Simulation summary

GGA-PBE gives double perovskite Ba2BiO6Y in Fm-3m, no. 225 a magnetic moment per formula unit of 0.00 μB. r²SCAN gives Cu2Zn3O4 in Cc a magnetic moment per formula unit of 0.00 μB. r²SCAN gives AuCCr2 MAX phase a magnetic moment per formula unit of 0.00 μB. LDA gives Fe3Co3Pb2C2 in P-4m2 (remark: another spin order may be lower) a magnetic moment per formula unit of 1.27 μB. r²SCAN gives hexagonal Fe3Hf2Si in P63/mmc, no. 194 a magnetic moment per formula unit of 4.43 μB. r²SCAN predicts that TiMo2 in I4/mmm has a magnetic moment per formula unit of 0.00 μB. r2SCAN+D4 gives rhombohedral I2SbSc2 in R-3m, no. 166 a magnetic moment per formula unit of 0.00 μB. r²SCAN predicts that tetragonal Nb2W3 in I4/mmm, no. 139 has a magnetic moment per formula unit of 0.00 μB.